{"compound": "InFrH4", "space_group": "I41/amd, No. 141", "method": "r²SCAN shifted to the HSE06 gap", "refractive index at long wavelengths": 1.71, "electronic permittivity": 2.91, "refractive index at 589 nm": 1.74, "birefringence at long wavelengths": 0.006, "birefringence at 589 nm": 0.007, "Abbe number": 28}